monoclinic Bi2O6C4 (No. 12)
functional: DFT (r2SCAN)
density: 5.52 g/cm³
energy above competing phases: 260 meV/atom
cohesive energy: 5.21 eV/atom

B2CS (I-42d), Al on C's site, in the growth that favours it most
functional: r²SCAN with HSE06 band edges
formation energy with Fermi level at valence band top (charge +3): 7.33 eV
formation energy with Fermi level at valence band top (charge +2): 6.78 eV
formation energy with Fermi level at valence band top (charge +1): 6.96 eV
formation energy with Fermi level at valence band top (charge 0): 7.73 eV
formation energy with Fermi level at valence band top (charge -1): 9.12 eV

orthorhombic ZnCdMg14O16 (No. 47), (001) surface plane, Mg2CdZnO4-terminated, with Mg4O4 beneath, from the bulk band edges
functional: hybrid DFT (HSE06)
surface electron affinity: 0.33 eV

trigonal Sn2TaSc3 (No. 164)
functional: MGGAC
density of states within about 0.2 eV of the Fermi level: 0.877 states/eV per atom